| compound | space group | functional | calculated bandgap with any SOC correction, minus the depth of the electron polaron level [eV] |
|---|---|---|---|
| NaBiF6 | R-3 | derived from HSE06, and from the study of self-trapping (r²SCAN, with the carrier's self-interaction removed), with any spin-orbit correction | 3.33 |